First-principles data

FeCuNi3 (Imm2) was studied in PBEsol, where its cell volume equals 107.1 Å³ and its number of atoms in the cell equals 10.
Within PET-OMat-S (machine-learned potential), orthorhombic NbNiSi (Pnma, #62) is found to have a volume of the unit cell of 163.5 Å³ and a number of atoms in the cell of 12.
Within HSE06+D3, orthorhombic CsLiZn3Al2Te7 (P2221, #17) is found to have a volume of the conventional unit cell (28 atoms) of 827.1 Å³.
monoclinic Hf2ZrPd4Sb4 (Pm, #6) was studied in r2SCAN, where its unit cell volume (Z = 1) equals 229.0 Å³.
Within r2SCAN, cubic MgS (magnesium sulphide) (F-43m, #216) is found to have a unit-cell volume of 181.5 Å³, a number of atoms in the cell of 8 and a volume per atom of 22.69 Å³.
hexagonal ZnGa2PbO6 (P-6m2, #187) was studied in r2SCAN, where its cell volume V (10 atoms) equals 119.5 Å³.
Within r2SCAN, alpha-silicon nitride is found to have a volume of the conventional unit cell (28 atoms) of 292.6 Å³.
Within PBEsol, tetragonal Co2AgNi (P4/mmm, #123) is found to have a volume of the conventional unit cell (Z = 1) of 47.90 Å³ and a volume per atom of 11.97 Å³.
cubic HfIn6 (Fm-3m, #225) was studied in r2SCAN+D3(BJ)-ATM, where its unit-cell volume (Z = 4) equals 690.5 Å³ and its volume per atom equals 24.66 Å³.
trigonal YAl2Si2 (P-3m1, #164) was studied in PBEsol, where its unit-cell volume equals 97.97 Å³, its number of atoms in the cell equals 5 and its volume per atom equals 19.59 Å³.
triclinic C20H16Br2 (P-1, #2) was studied in PET-OMat-S+D3(BJ) (machine-learned potential), where its conventional cell volume equals 390.3 Å³ and its number of formula units Z equals 1.
orthorhombic Li2MnN2H2 (Ibam, #72) was studied in r2SCAN, where its volume of the conventional unit cell equals 240.2 Å³ and its number of formula units Z equals 4.
HfSiC2 (R3m) was studied in PBE, where its conventional cell volume (hexagonal axes) equals 160.3 Å³ and its number of formula units Z equals 3.
Within PBEsol, tetragonal SrZnBi2 (I4/mmm, #139) is found to have a cell volume of 454.1 Å³ and a number of atoms in the cell of 16.
cubic InGa3Sb4 (P-43m, #215) was studied in LDA, where its cell volume V equals 234.1 Å³ and its number of atoms in the cell equals 8.
trigonal SnGeSi (P3m1, #156) was studied in r2SCAN, where its unit cell volume equals 308.7 Å³ and its number of formula units Z equals 4.